{"compound": "C4H14N16O2", "space_group": "#2", "method": "r²SCAN+rVV10", "energy above hull [meV/atom]": 263, "cohesive energy [eV/atom]": 4.15, "density [g/cm³]": 1.72}
{"compound": "Li8TaO6", "space_group": "#2", "method": "r²SCAN", "field gradient Vzz (Ta) [×10²¹ V/m²]": -10.3, "field gradient's asymmetry (Ta)": 0.41, "quadrupole coupling size (Ta) [MHz]": 788, "highest NQR line (Ta) [MHz]": 166}
{"compound": "La2Ga5Al3", "space_group": "Ibam", "method": "r²SCAN", "nearest neighbours (Ga–Al) [Å]": 2.51, "nearest neighbours (Ga–Ga) [Å]": 2.61, "nearest neighbours (La–Ga) [Å]": 3.30}
{"compound": "LaMoN3", "space_group": "#161", "method": "r²SCAN", "mean Bader charge (La) [e]": 2.01, "mean Bader charge (Mo) [e]": 2.30, "mean Bader charge (N) [e]": -1.44}
{"compound": "CaSc2Te4", "space_group": "Imma", "method": "r²SCAN+rVV10", "mean Bader charge (Ca) [e]": 1.45, "mean Bader charge (Sc) [e]": 1.71, "mean Bader charge (Te) [e]": -1.22}
{"compound": "Ti3NbW2Ag2", "space_group": "#25", "system": "3 GPa", "method": "MACE-MPA-0 (machine-learned potential)", "volume [Å³/atom]": 16.6}
{"compound": "Y2WO6", "space_group": "P212121", "system": "O vacancy, site 4a at 0.08 0.84 0.03, in the growth that favours it most", "method": "r²SCAN with HSE06 band edges", "remark": "further charges may be stable", "formation energy with Fermi level in mid gap [eV]": -0.31}
{"compound": "Ba2SrCaTe4", "space_group": "P2/m", "system": "holes", "method": "HSE06 + spin-orbit coupling", "Seebeck coefficient at 900 K (doping 1e+18 per cm³) [μV/K]": 613, "Seebeck coefficient at 900 K (doping 1e+19 per cm³) [μV/K]": 416, "Seebeck coefficient at 900 K (doping 1e+20 per cm³) [μV/K]": 226, "Seebeck coefficient at 900 K (doping 1e+21 per cm³) [μV/K]": 79}
{"compound": "C4H7N5O2", "space_group": "#14", "method": "r²SCAN+rVV10", "energy of formation [eV/atom]": -0.26}
{"compound": "Sr2Cu4InGe3", "space_group": "#115", "method": "r²SCAN", "resistivity times mean free path along worst axis [×10⁻¹⁶ Ω m²]": 18.1}
{"compound": "TiPdGe", "space_group": "#189", "method": "vdW-DF-cx", "density of states within about 0.4 eV of the Fermi level [states/eV per atom]": 0.635}
{"compound": "Ag2Ta2O3F6", "space_group": "#19", "method": "r²SCAN", "mean Bader basin volume (Ag) [Å³]": 19.3, "mean Bader basin volume (Ta) [Å³]": 8.9, "mean Bader basin volume (O) [Å³]": 15.1, "mean Bader basin volume (F) [Å³]": 13.6}
{"compound": "ZnInAl4As5Te", "space_group": "#7", "method": "HSE06", "complexity factor of the holes in HSE06": 1.4, "hole mass in HSE06, in the lightest direction [mₑ]": 0.44, "hole mass in HSE06, in the heaviest direction [mₑ]": 0.63, "least vertical distance from the holes' band to the next, near its edge, in HSE06 [eV]": 0.02, "assured complexity factor of the holes in HSE06": 1.4, "assured density-of-states mass of the holes in HSE06 [mₑ]": 0.69}
{"compound": "Ba4BiTe2Br", "space_group": "#139", "method": "r²SCAN+D4", "lowest optical phonon at the zone centre (negative if imaginary) [cm⁻¹]": 40.61}
{"compound": "TiCo4Si2", "space_group": "P42/mnm", "method": "r²SCAN", "absorption of a small sphere in water (400 to 700 nm) [μm²/μm³]": 14, "absorption of a small sphere in water (700 to 1350 nm) [μm²/μm³]": 4.0}
{"compound": "zinc-blende InP", "space_group": "F-43m", "system": "Se on P's site next to a vacancy of In", "method": "HSE06", "remark": "Se_P–v_In(+1) can rearrange into a lower defect; Se_P–v_In can rearrange into a lower defect; another spin is within 0.1 eV", "net spin moment (charge +1) [μB]": 1}
{"compound": "VCrNi8", "space_group": "#83", "method": "BEEF-vdW", "remark": "doubtful: the average over energy may be far from the value at the Fermi level itself, and can even change the other way", "density of states within about 0.2 eV of the Fermi level [states/eV per atom]": 1.378}
{"compound": "amorphous 53SiO2–31MgO–16SrO (mol%)", "method": "r²SCAN+rVV10", "remark": "a learned potential made the glass", "density [g/cm³]": 3.025, "Young's modulus [GPa]": 78.089, "mean coordination of the cations": 4.714, "mean bond length [Å]": 1.981, "formation energy [eV/atom]": -3.063}
{"compound": "MgMn2(PO4)2", "space_group": "#2", "method": "HSE06", "free path beyond which half of the heat is carried at 300 K by the Boltzmann equation in HSE06 [nm]": 21.3, "share of the heat-carrying phonons' scattering that is by four-phonon collisions at 300 K by the Boltzmann equation in HSE06 [%]": 9.7}
{"compound": "La3AgIn2", "space_group": "#164", "method": "r²SCAN", "energy of formation [eV/atom]": -0.50}
{"compound": "TaNbVRh", "space_group": "#99", "method": "r²SCAN", "plasma frequency [eV]": 4.39, "rms Fermi velocity [×10⁵ m/s]": 4.12, "resistivity times mean free path [×10⁻¹⁶ Ω m²]": 11.3, "lowest plasma frequency [eV]": 3.56, "highest plasma frequency [eV]": 4.75, "resistivity times mean free path along best axis [×10⁻¹⁶ Ω m²]": 9.70}
{"compound": "SrBe3O4", "space_group": "#190", "system": "substitutional Pr impurity at the Sr site (Pr_Sr)", "method": "HSE06", "remark": "further charges may be stable; 4f levels left out", "transition level above valence band (+1/0) [eV]": 4.92, "transition level below conduction band (+1/0) [eV]": 0.80, "transition level above valence band (0/-1) [eV]": 5.44, "transition level below conduction band (0/-1) [eV]": 0.28}
{"compound": "cubic perovskite BaMoO3", "space_group": "Pm-3m", "system": "-3% uniaxial strain along [111], other dimensions held", "method": "r²SCAN", "lowest optical phonon at the zone centre (negative if imaginary) [cm⁻¹]": 147.8}
{"compound": "LaYMn2Si2", "space_group": "#99", "method": "r²SCAN", "bulk modulus [GPa]": 74}